Calculated properties

formic acid (CH2O2) (space group Pna2_1) by r2SCAN+rVV10 => bulk elastic modulus 14 GPa
O6ScSnTa (space group P4_2nm) by r2SCAN => bulk elastic modulus 212 GPa
Na3Gd(CO3)3 (space group Ama2) by r2SCAN => bulk elastic modulus 69 GPa
O2Sc2Te (space group I4/mmm) by r2SCAN => bulk elastic modulus 98 GPa
Pt5Zn3 (space group Pbam), on the lattice of Pt5Al3 by PET-OMAD-S (machine-learned potential) => bulk elastic modulus 196 GPa
CsO2Sc (space group I-42d) by r2SCAN+rVV10 => bulk elastic modulus 53 GPa
AlC3Ta4 MAX phase by LAK => bulk elastic modulus 246 GPa [lab value: bulk modulus 261 GPa (high-pressure X-ray diffraction)]
ErPS4 (space group I41/acd) by r2SCAN => bulk elastic modulus 47 GPa